Calculated properties

Crystal & Space group & Functional & Remark & ω$_{max}$(Γ) [cm^-1] \\
\hline
TiSn2SSe5 & P3m1 & r2SCAN+rVV10 & without LO-TO splitting & 331 \\